Calculated properties

| Compound | Space group | Case | Functional | Remark | Result |
|---|---|---|---|---|---|
| cubic FeKO₃ | Pm3̄m | constrained to the KOsO₃ lattice | PBEsol | doubtful | elastic constant C12 54.05 GPa |
| tetragonal CoPd₂Ti | P4/mmm | - | PBEsol | - | elastic constant C12 164.3 GPa; elastic constant C13 152.5 GPa; elastic constant C33 321.3 GPa; elastic constant C44 134.1 GPa; largest spin moment on one atom 0.960 μB; magnetocrystalline anisotropy (positive for an easy axis) -0.013 meV/atom |